First-principles data

CuSn2Sb3 (R3m); r2SCAN+rVV10, from the optical spectrum; Drude plasma frequency 7.72 eV
Ca2VO3 (Immm); r2SCAN meta-GGA; antiferromagnetic ordering temperature 154 K; magnetic ordering temperature in the mean-field approximation 372 K; θCW -390 K; energy width of the spin-wave spectrum 69 meV; maximum magnon velocity 28 km/s; lowest magnon propagation speed 1.4 km/s
Sr2ZnTiS5 (Cmc21); r2SCAN meta-GGA; heat of formation -1.76 eV atom⁻¹
TiGe (Cmcm); r2SCAN meta-GGA; 11 component of the elastic stiffness tensor in Voigt notation 178 GPa; 12 component of the elastic stiffness tensor in Voigt notation 87.3 GPa; 13 component of the elastic stiffness tensor in Voigt notation 105 GPa; 22 component of the elastic stiffness tensor in Voigt notation 278 GPa; 23 component of the elastic stiffness tensor in Voigt notation 71.1 GPa; 33 component of the elastic stiffness tensor in Voigt notation 230 GPa
Ba18Y11BiMo6O54 (P-1); r2SCAN meta-GGA; mass density 6.07 g/cm^3; energy relative to the most stable decomposition products 24 meV/atom; cohesive energy of the solid 6.11 eV atom⁻¹
Rb3RhF7 (Cm); r2SCAN meta-GGA; NV (300 K) 6e+20 cm^-3; VB1–VB2 splitting in the spin channel of the VBM 0.00 eV; energy separation between the spin-up and spin-down valence-band maxima 0.29 eV
TiMo4 (R-3m), (0001) surface, 9.1 Å film; optB86b-vdW; work function 4.13 eV
Pt2AuIn4 (R-3m); r2SCAN meta-GGA; real permittivity ε′ at 633 nm -9.1; imaginary part of the relative permittivity at 633 nm 10
ZrNbFe (Amm2); r2SCAN meta-GGA; modulus of elasticity in shear 43.7 GPa; Young's modulus (Y) 118 GPa; Poisson's ratio 0.35; mass density 7.57 g/cm^3; bulk modulus 131 GPa; AU 0.19
TiPtGa2 (P4/mmm); r2SCAN meta-GGA; modulus of elasticity in shear 62.8 GPa; Young's modulus (Y) 166 GPa; Poisson's ratio 0.32; mass density 10.5 g/cm^3; bulk modulus 158 GPa; AU 0.15
Ag2HfTeO6 (R3), electrons in the conduction band; r2SCAN + SOC; thermopower S with 1e+18 carriers/cm³ at 600 K -456 μV K⁻¹; thermopower S with 1e+19 carriers/cm³ at 600 K -262 μV K⁻¹; thermopower S with 1e+20 carriers/cm³ at 600 K -100 μV K⁻¹
(100)-oriented ZrPtSn surface (F-43m), terminated by a half layer of Pt, with ZrSn beneath; r2SCAN meta-GGA; outward relaxation of surface Pt atoms relative to the slab center -0.37 angstrom